DFT results

Task: estimate the DFT-LDA result for In3GaSb4 (No. 121).
Answer: conventional cell volume 506.8 Å³ and number of atoms in the cell 16

Task: estimate the GGA-PBEsol result for Ti2W8Fe5 (No. 136).
Answer: conventional cell volume (Z = 2) 415.5 Å³

Task: estimate the r2SCAN meta-GGA result for Ni7CuGe2Si2 (P-62m).
Answer: conventional cell volume (Z = 3) 414.4 Å³

Q: What does PET-OMat-S (machine-learned potential) give for Au2Cu3 (No. 12)?
A: The conventional cell volume (Z = 2) is 143.7 Å³.

Task: estimate the r2SCAN meta-GGA result for ThMo2Si2C (No. 123).
Answer: conventional cell volume 96.06 Å³ and number of formula units Z 1

Q: What does GGA-PBE give for WMoO6 (No. 11)?
A: The conventional cell volume is 231.3 Å³ and the number of atoms in the cell is 16.

Q: What does r2SCAN meta-GGA give for half-Heusler lithium zinc antimonide?
A: The conventional cell volume (Z = 4) is 244.2 Å³.

Q: What does PET-MAD-S 1.6 (machine-learned potential) give for Rb4I3BrF4 (No. 38)?
A: The conventional cell volume is 705.5 Å³, the number of formula units Z is 2 and the volume per atom is 29.39 Å³.